{"compound": "HfLa3P5", "space_group": "P63/mcm", "method": "r²SCAN", "cell volume (Z = 2) [Å³]": 402.1}
{"compound": "double perovskite WCrCa2O6", "method": "r2SCAN+U", "cell volume (20 atoms) [Å³]": 227.2}
{"compound": "TiNiAs", "space_group": "P-62m", "method": "r2SCAN+rVV10", "cell volume (Z = 3) [Å³]": 122.2}
{"compound": "titanium dioxide", "space_group": "C2221", "method": "rigid-ion Morse (force field)", "cell volume (24 atoms) [Å³]": 558.5}
{"compound": "TcAg6Br12", "space_group": "R-3", "method": "r2SCAN+rVV10", "cell volume (hexagonal axes) [Å³]": 1517, "number of atoms in the cell": 57}
{"compound": "InLiRb2Br6", "space_group": "Fm-3m", "method": "r2SCAN+rVV10", "cell volume (Z = 4) [Å³]": 1224}
{"compound": "Ba2Ga2SnGeSb6", "space_group": "Pm", "method": "PBEsol", "cell volume [Å³]": 367.6, "number of formula units Z": 1, "volume per atom [Å³]": 30.63}
{"compound": "VRbOBr3Cl", "space_group": "P1", "method": "HSE06", "cell volume [Å³]": 223.2, "number of formula units Z": 1}
{"compound": "Ga5Pd2MgCa2", "space_group": "P4/mbm", "method": "r²SCAN", "cell volume (Z = 2) [Å³]": 378.0}
{"compound": "Sc2Ba2O5", "space_group": "P4/mmm", "method": "r²SCAN", "cell volume (Z = 1) [Å³]": 141.2, "volume per atom [Å³]": 15.69}
{"compound": "WNbNa2O5N", "space_group": "Pc", "method": "r²SCAN", "cell volume [Å³]": 235.8, "number of formula units Z": 2, "volume per atom [Å³]": 11.79}
{"compound": "L12 TiAl3", "space_group": "Pm-3m", "method": "HISS+SOC", "cell volume [Å³]": 61.31, "number of formula units Z": 1, "volume per atom [Å³]": 15.33}
{"compound": "ZnCuIr", "space_group": "C2/m", "method": "r²SCAN", "cell volume (12 atoms) [Å³]": 157.4, "volume per atom [Å³]": 13.12}
{"compound": "CaBi2Pb", "space_group": "P4/mmm", "method": "WC", "cell volume (Z = 1) [Å³]": 118.5}
{"compound": "PdNa2RbO2", "space_group": "Pnnm", "method": "r²SCAN", "cell volume [Å³]": 225.0, "number of formula units Z": 2}
{"compound": "Mo2Nb2Ti3", "space_group": "C2/m", "method": "r²SCAN", "cell volume [Å³]": 234.1, "number of formula units Z": 2}
{"compound": "Cu3K2Se2Br", "space_group": "R-3m", "method": "r2SCAN+rVV10", "cell volume (hexagonal axes, Z = 3) [Å³]": 656.6}
{"compound": "holmium arsenate", "space_group": "I41/amd", "method": "r2SCAN+rVV10", "cell volume (Z = 4) [Å³]": 306.5}
{"compound": "Sn2CuAu", "space_group": "Pnnm", "method": "MACE-MPA-0 (machine-learned potential)", "cell volume [Å³]": 173.5, "number of atoms in the cell": 8}
{"compound": "Ta3CoCu4O12", "space_group": "R3", "method": "r2SCAN+U", "cell volume (hexagonal axes) [Å³]": 650.4, "number of atoms in the cell": 60, "volume per atom [Å³]": 10.84}
{"compound": "Ir4HfMg3", "space_group": "P4/mmm", "method": "r²SCAN", "cell volume [Å³]": 122.3, "number of atoms in the cell": 8, "volume per atom [Å³]": 15.29}
{"compound": "GdTi2Ir2", "space_group": "Fmmm", "method": "SevenNet-0 (machine-learned potential)", "remark": "doubtful: it relaxed to a cell whose proportions differ from the given one's by over 8%", "cell volume [Å³]": 386.6, "number of atoms in the cell": 20, "volume per atom [Å³]": 19.33}
{"compound": "Al5Co2Ti", "space_group": "P2/m", "method": "r2SCAN+rVV10", "cell volume (Z = 1) [Å³]": 109.0, "volume per atom [Å³]": 13.62}
{"compound": "Mn2Co4AlSn", "space_group": "C2/m", "method": "HSE06", "remark": "doubtful", "cell volume [Å³]": 228.0, "number of formula units Z": 2}
{"compound": "Sn2Te3", "space_group": "P-31m", "method": "r2SCAN+rVV10", "cell volume (Z = 2) [Å³]": 381.2}
{"compound": "InSe", "space_group": "P-3m1", "method": "r2SCAN+rVV10", "cell volume [Å³]": 117.6, "number of formula units Z": 2}
{"compound": "PtMn3", "space_group": "Pm-3m", "method": "AM05", "cell volume [Å³]": 45.94, "number of formula units Z": 1}
{"compound": "BaSrC2O6", "space_group": "C2/c", "method": "r²SCAN", "cell volume (40 atoms) [Å³]": 582.0}
{"compound": "cubic potassium bismuthide", "method": "r²SCAN", "cell volume (Z = 4) [Å³]": 628.4}
{"compound": "La2NaNS2", "space_group": "P-3m1", "method": "r²SCAN", "cell volume (6 atoms) [Å³]": 136.5, "volume per atom [Å³]": 22.75}
{"compound": "CuCa2SrBa", "space_group": "P4/mmm", "method": "PBEsol", "cell volume [Å³]": 200.1, "number of atoms in the cell": 5}
{"compound": "BiErO3", "space_group": "Pnma", "method": "r²SCAN", "cell volume [Å³]": 306.4, "number of formula units Z": 4, "volume per atom [Å³]": 15.32}